Calculated properties

AuGaTe2 (space group P1) was studied in r²SCAN+D3(BJ), where its cell volume equals 235.5 Å³, its number of formula units Z equals 2 and its volume per atom equals 29.44 Å³.
Within vdW-DF3-opt2, InBr3 (space group C2/m) is found to have a cell volume (16 atoms) of 493.9 Å³.
Within PBEsol, Ba2ZrTiO6 (space group Fm-3m) is found to have a cell volume of 539.8 Å³, a number of atoms in the cell of 40 and a volume per atom of 13.49 Å³.
Within r²SCAN, Ra3ZnO4 (space group R-3c) is found to have a cell volume (hexagonal axes) of 976.3 Å³ and a number of atoms in the cell of 48.
Within PET-OMat-S (machine-learned potential), Nb2Pd2GeSi (space group Pmc2_1) is found to have a cell volume of 188.9 Å³ and a number of formula units Z of 2.
Within r²SCAN, KYC3 (space group Pmmn) is found to have a cell volume of 184.9 Å³ and a number of atoms in the cell of 10.
AuIn3As2Te2 (space group P-4m2) was studied in LC-ωPBE, where its cell volume (Z = 1) equals 232.7 Å³.
Al5P2AsSb2 (space group Imm2) was studied in PBEsol, where its cell volume (20 atoms) equals 484.6 Å³.
Sr2TiSnO6 (space group P4/mmm) was studied in AM05, where its cell volume equals 127.9 Å³ and its number of atoms in the cell equals 10.
CaMg5Ta2O2N6 (space group Pc) was studied in PBEsol, where its cell volume equals 337.3 Å³ and its number of atoms in the cell equals 32.
TlSb3F18 (space group P-3) was studied in r²SCAN+rVV10, where its cell volume (44 atoms) equals 634.0 Å³.
Within r²SCAN+D3(BJ), GaB5N6 (space group P-62m) is found to have a cell volume (12 atoms) of 114.8 Å³.
Within r²SCAN, CdPb3TeSSe2 (space group Amm2) is found to have a cell volume (Z = 2) of 479.2 Å³.
Zn2Si (space group R-3m) was studied in HISS, where its cell volume (hexagonal axes) equals 296.0 Å³ and its number of formula units Z equals 6.
NbWMoSe6 (space group Cm) was studied in rVV10, where its cell volume equals 390.6 Å³ and its number of atoms in the cell equals 18.
MgYAl (space group P6_3/mmc) was studied in HSE06, where its cell volume (6 atoms) equals 141.4 Å³ and its volume per atom equals 23.57 Å³.
MnPd7 (space group Fm-3m) was studied in r²SCAN, where its cell volume (Z = 4) equals 477.4 Å³ and its volume per atom equals 14.92 Å³.
Within PBEsol, CsClF (space group I4/mmm) is found to have a cell volume of 333.8 Å³ and a number of formula units Z of 4.
NbZrS2Te2 (space group Cm) was studied in HSE06+D3(BJ), where its cell volume equals 272.6 Å³ and its number of formula units Z equals 2.
HfZrSi4 (space group Pmma) was studied in PBE, where its cell volume (12 atoms) equals 199.1 Å³ and its volume per atom equals 16.60 Å³.
TiTaW (space group Imma) was studied in SevenNet-l3i5 (machine-learned potential), where its cell volume equals 205.2 Å³, its number of atoms in the cell equals 12 and its volume per atom equals 17.10 Å³.
Zn2SnO4 (space group I-42d) was studied in HSE06, where its cell volume equals 372.3 Å³ and its number of formula units Z equals 4.
Ca3Ni2 (space group R-3) was studied in r²SCAN, where its cell volume (hexagonal axes) equals 1107 Å³ and its number of atoms in the cell equals 45.
TiMnFeAl (space group F-43m) was studied in MACE-MPA-0 (machine-learned potential), where its cell volume equals 203.2 Å³, its number of formula units Z equals 4 and its volume per atom equals 12.70 Å³.
zirconium(IV) telluride (space group P-3m1) was studied in LDA, where its cell volume (3 atoms) equals 84.52 Å³.
Within HSE06, La2IrRh2Hg (space group C2/m) is found to have a cell volume (Z = 2) of 240.1 Å³ and a volume per atom of 20.01 Å³.
bixbyite lanthanum sesquioxide was studied in r²SCAN+D3(BJ), where its cell volume equals 1461 Å³ and its number of atoms in the cell equals 80.
Mg5Ni3O8 (space group I4/mmm) was studied in r²SCAN, where its cell volume (32 atoms) equals 294.7 Å³.
SbO2 (space group Pna21) was studied in r²SCAN, where its cell volume equals 313.0 Å³ and its number of atoms in the cell equals 24.
Within HSE06, IrSbTe (space group P2_13) is found to have a cell volume (Z = 4) of 262.9 Å³ and a volume per atom of 21.91 Å³.
alpha-dilithium oxide was studied in r²SCANh, where its cell volume equals 94.68 Å³, its number of atoms in the cell equals 12 and its volume per atom equals 7.890 Å³.
YNi2Si2 (space group I4/mmm) was studied in PBE, where its cell volume equals 150.4 Å³ and its number of atoms in the cell equals 10.